Simulation summary

WC predicts that cementite-type Co3C has a net magnetic moment of 3.21 μB per formula unit.